Computed values

- triclinic YGdI5Br [P1]: r2SCAN+rVV10 cell volume (8 atoms) 356.4 Å³
- Ba3ScFe2O9 [P-3m1]: GGA-PBEsol cell volume 185.8 Å³, number of atoms in the cell 15
- Li2BaGeSe4 [I-42m]: HSE06 hybrid DFT cell volume 412.8 Å³, number of formula units Z 2
- trigonal GaIn2N3 [P3m1]: GGA-PBEsol cell volume 84.71 Å³, number of formula units Z 1
- cubic PbLa3Te4 [Pm-3m]: DFT-LDA cell volume (Z = 1) 258.9 Å³
- tetragonal Li6AsF3 [P4/nmm]: r2SCAN meta-GGA cell volume (Z = 2) 243.8 Å³, volume per atom 12.19 Å³
- TbCrSi [P4/nmm]: GGA-PBEsol cell volume 108.2 Å³, number of atoms in the cell 6, volume per atom 18.03 Å³
- rhombohedral Te2Se [R3m]: rev-vdW-DF2 cell volume (hexagonal axes, 9 atoms) 275.7 Å³, volume per atom 30.63 Å³
- tetragonal GeGa2Se2Te2 [I-4m2]: GGA-PBE cell volume (14 atoms) 357.1 Å³, volume per atom 25.51 Å³
- monoclinic GaFe3Ba8S16 [Pm]: r2SCAN+rVV10 cell volume 717.1 Å³, number of formula units Z 1
- tetragonal AgCsCl2: SevenNet-0 (machine-learned potential) cell volume (8 atoms) 266.1 Å³
- orthorhombic B3Al2P3As2 [Imm2]: GGA-PBEsol cell volume 312.6 Å³, number of formula units Z 2
- monoclinic MoLiInO4 [Cm]: GGA-PBE cell volume (Z = 4) 548.2 Å³
- cubic CuS [F-43m]: r2SCAN meta-GGA cell volume (8 atoms) 137.8 Å³
- tetragonal PdPt5Ti4 [P4/mmm]: r2SCAN meta-GGA cell volume (10 atoms) 152.4 Å³, volume per atom 15.24 Å³
- TiCo3 [Fm-3m]: EAM (force field) cell volume 200.5 Å³, number of formula units Z 4